At the r2SCAN level, KCuSc$_{2}$S$_{4}$ (space group Cmcm, no. 63) shows a cell volume of 646.4 Å³, a number of formula units Z of 4 and a volume per atom of 20.20 Å³.
At the PBEsol level, LaInS$_{2}$ (space group P6$_{3}$/mmc, no. 194) shows a cell volume of 221.4 Å³ and a number of formula units Z of 2.
At the r2SCAN level, Mn5(SO4)6 (space group P-1) shows a cell volume of 453.6 Å³ and a number of atoms in the cell of 35.
At the r2SCAN level, CsKBi4 (space group P63mc) shows a cell volume of 453.0 Å³, a number of formula units Z of 2 and a volume per atom of 37.75 Å³.
At the r2SCAN level, Rh$_{2}$PbSi (space group Pmmn, no. 59) shows a cell volume of 137.8 Å³, a number of atoms in the cell of 8 and a volume per atom of 17.22 Å³.
At the LDA level, SrHfO3 (space group P4/mbm) shows a cell volume of 131.7 Å³, a number of atoms in the cell of 10 and a volume per atom of 13.17 Å³.
At the MACE-MPA-0 (machine-learned potential) level, Cu$_{2}$GaInO$_{4}$ (space group P$\bar{3}$m1, no. 164) shows a cell volume (8 atoms) of 103.6 Å³.
According to HSE06+D3(BJ), C$_{3}$H$_{3}$N$_{3}$S$_{3}$ (space group P$\bar{1}$, no. 2) has a cell volume (Z = 4) of 640.8 Å³.
According to optPBE-vdW, Ti$_{2}$HfSn (space group Cmcm, no. 63) has a cell volume of 309.1 Å³ and a number of atoms in the cell of 16.
According to SevenNet-0 (machine-learned potential), Ba$_{2}$CdB$_{2}$O$_{6}$ (space group C2/m, no. 12) has a cell volume of 315.0 Å³, a number of formula units Z of 2 and a volume per atom of 14.32 Å³.
At the r2SCAN level, Cu11S9 (space group R3m) shows a cell volume (hexagonal axes, Z = 3) of 978.0 Å³ and a volume per atom of 16.30 Å³.
At the r2SCAN level, Sn$_{2}$CGe (space group Pmm2, no. 25) shows a cell volume (Z = 1) of 85.62 Å³.
According to PBE, Ba$_{2}$SnSb$_{4}$ (space group P$\bar{4}$m2, no. 115) has a cell volume of 254.2 Å³, a number of formula units Z of 1 and a volume per atom of 36.31 Å³.
At the PBE+D3(BJ) level, HfSeTe (space group P-6m2) shows a cell volume of 158.4 Å³ and a number of atoms in the cell of 6.
According to PBEsol, B1 barium monoxide has a cell volume (8 atoms) of 165.4 Å³.
At the r²SCAN+rVV10 level, LaPtAu (space group Pmma) shows a cell volume of 403.4 Å³ and a number of atoms in the cell of 18.
At the r2SCAN level, Ag$_{3}$PtCu$_{2}$Al$_{10}$ (space group Amm2, no. 38) shows a cell volume (32 atoms) of 490.5 Å³ and a volume per atom of 15.33 Å³.
According to PBE, Tm3Pd3Ge2Si (space group P-62m) has a cell volume (9 atoms) of 167.8 Å³.
According to HSE06+D3, CdInIO$_{6}$ (space group P321, no. 150) has a cell volume of 340.7 Å³ and a number of atoms in the cell of 27.
According to r²SCAN+D3(BJ)-ATM, Au$_{3}$NbSe$_{3}$Te (space group R3m, no. 160) has a cell volume (hexagonal axes) of 668.6 Å³, a number of atoms in the cell of 24 and a volume per atom of 27.86 Å³.
According to LDA, Ti$_{3}$VN$_{4}$ (space group Pm$\bar{3}$m, no. 221) (remark: doubtful) has a cell volume (Z = 1) of 71.10 Å³.
According to SevenNet-l3i5 (machine-learned potential), CdTiBr$_{6}$ (space group R$\bar{3}$, no. 148) has a cell volume (hexagonal axes) of 722.8 Å³ and a number of formula units Z of 3.
According to r2SCAN, SrPtAs (space group P$\bar{6}$m2, no. 187) has a cell volume (3 atoms) of 70.92 Å³.
According to SevenNet-l3i5 (machine-learned potential), Hf$_{2}$ZrNbO$_{8}$ (space group Pmm2, no. 25) has a cell volume (Z = 1) of 137.0 Å³ and a volume per atom of 11.42 Å³.